{"formula": "V2CoB5", "sg": "Cmcm", "xc": "r²SCAN", "cell volume V [Å³]": 247.0, "number of formula units Z": 4, "volume per atom [Å³]": 7.720}
{"formula": "CuZn₃InS₅", "sg": "P1, triclinic", "xc": "r²SCAN", "cell volume V (20 atoms) [Å³]": 404.4}
{"formula": "K", "sg": "Im3̄m, cubic", "xc": "GGA-PBEsol", "cell volume V (2 atoms) [Å³]": 140.4}
{"formula": "Li₃ReO₄", "sg": "I4̄2m, tetragonal", "xc": "SCAN+rVV10", "cell volume V (16 atoms) [Å³]": 168.2, "volume per atom [Å³]": 10.51}
{"formula": "CaH2", "sg": "P42/mnm", "xc": "SevenNet-0 (machine-learned potential)", "cell volume V (Z = 2) [Å³]": 94.26}
{"formula": "TiV₃O₉", "sg": "Cc, monoclinic", "xc": "r2SCAN+U", "cell volume V [Å³]": 802.4, "number of atoms in the cell": 52}
{"formula": "ZnCN₂", "sg": "R3̄m, rhombohedral", "xc": "GGA-PBEsol", "cell volume V (hexagonal axes, Z = 3) [Å³]": 125.7}
{"formula": "half-Heusler ZrPtSn", "xc": "MS2", "cell volume V (Z = 4) [Å³]": 254.5, "volume per atom [Å³]": 21.21}
{"formula": "Mg2Hf3Cu", "sg": "P4/mmm", "xc": "GGA-PBEsol", "cell volume V [Å³]": 116.6, "number of atoms in the cell": 6}
{"formula": "SrGeSSe", "sg": "P4/mmm", "xc": "r²SCAN", "cell volume V (Z = 1) [Å³]": 103.0}
{"formula": "CuS₂", "sg": "R3̄m, rhombohedral", "xc": "r2SCAN+D3(BJ)", "cell volume V (hexagonal axes, 9 atoms) [Å³]": 143.8}
{"formula": "AgTeO₃", "sg": "R3, rhombohedral", "xc": "r2SCANh", "cell volume V (hexagonal axes) [Å³]": 432.6, "number of atoms in the cell": 30}